Simulation summary

LaPd6Bi (P4/mmm)
functional: DFT (r2SCAN)
energy above the hull (EAH): 38 meV atom⁻¹
cohesive energy: 4.36 eV/atom
total DOS at the Fermi energy: 0.31 per eV per atom
bare Sommerfeld coefficient: 5.92 mJ/(mol K²)
ρ: 11.44 g/cm³
spin-orbit-corrected formation energy per atom: -0.481 eV/atom

MnNiAu (Cmcm)
functional: DFT (r2SCAN)
energy above the hull (EAH): 68 meV atom⁻¹
cohesive energy: 3.97 eV/atom
total DOS at the Fermi energy: 0.38 per eV per atom
bare Sommerfeld coefficient: 2.67 mJ/(mol K²)
ρ: 12.16 g/cm³
spin-orbit-corrected formation energy per atom: -0.222 eV/atom

Ca3Rh2Pt2Ge4 (Immm)
functional: DFT (r2SCAN)
energy above the hull (EAH): 0.0 meV atom⁻¹
cohesive energy: 4.93 eV/atom
total DOS at the Fermi energy: 0.38 per eV per atom
bare Sommerfeld coefficient: 9.9 mJ/(mol K²)
ρ: 7.71 g/cm³
spin-orbit-corrected formation energy per atom: -0.921 eV/atom

Cs2NpV3F12 (R-3m)
functional: r2SCAN+U
energy above the hull (EAH): 49 meV atom⁻¹
total DOS at the Fermi energy: 0.16 per eV per atom
bare Sommerfeld coefficient: 6.7 mJ/(mol K²)
ρ: 4.90 g/cm³
spin-orbit-corrected formation energy per atom: -3.319 eV/atom

Ba2Mg6PdZn (Fm-3m)
functional: DFT (r2SCAN)
energy above the hull (EAH): 55 meV atom⁻¹
cohesive energy: 2.18 eV/atom
total DOS at the Fermi energy: 0.33 per eV per atom
bare Sommerfeld coefficient: 7.7 mJ/(mol K²)
ρ: 3.48 g/cm³

La3IrSi3 (C2/m)
functional: DFT (r2SCAN)
energy above the hull (EAH): 49 meV atom⁻¹
cohesive energy: 5.59 eV/atom
total DOS at the Fermi energy: 0.60 per eV per atom
bare Sommerfeld coefficient: 9.87 mJ/(mol K²)
ρ: 6.90 g/cm³
spin-orbit-corrected formation energy per atom: -0.885 eV/atom

CaPt2Al2 (P4/nmm)
functional: DFT (r2SCAN)
energy above the hull (EAH): 6 meV atom⁻¹
cohesive energy: 5.23 eV/atom
total DOS at the Fermi energy: 0.48 per eV per atom
bare Sommerfeld coefficient: 5.70 mJ/(mol K²)
ρ: 8.71 g/cm³
spin-orbit-corrected formation energy per atom: -1.085 eV/atom

Mn2Pd6B (Fm-3m)
functional: DFT (r2SCAN)
energy above the hull (EAH): 0.0 meV atom⁻¹
cohesive energy: 4.59 eV/atom
total DOS at the Fermi energy: 0.18 per eV per atom
bare Sommerfeld coefficient: 3.78 mJ/(mol K²)
ρ: 9.79 g/cm³

CoZn2 (Cmcm)
functional: DFT (r2SCAN)
energy above the hull (EAH): 74 meV atom⁻¹
cohesive energy: 2.55 eV/atom
total DOS at the Fermi energy: 0.24 per eV per atom
bare Sommerfeld coefficient: 1.74 mJ/(mol K²)
ρ: 8.47 g/cm³

LuPdGe (Imm2)
functional: DFT (r2SCAN)
energy above the hull (EAH): 0.0 meV atom⁻¹
cohesive energy: 5.10 eV/atom
total DOS at the Fermi energy: 0.33 per eV per atom
bare Sommerfeld coefficient: 2.34 mJ/(mol K²)
ρ: 10.6 g/cm³

TiAuSi2 (Cmcm)
functional: DFT (r2SCAN)
energy above the hull (EAH): 98 meV atom⁻¹
cohesive energy: 4.68 eV/atom
total DOS at the Fermi energy: 0.46 per eV per atom
bare Sommerfeld coefficient: 4.36 mJ/(mol K²)
ρ: 7.95 g/cm³
spin-orbit-corrected formation energy per atom: -0.333 eV/atom

Zr3FeGe2 (Pnma)
functional: DFT (r2SCAN)
energy above the hull (EAH): 104 meV atom⁻¹
cohesive energy: 5.56 eV/atom
total DOS at the Fermi energy: 0.45 per eV per atom
bare Sommerfeld coefficient: 6.42 mJ/(mol K²)
ρ: 7.07 g/cm³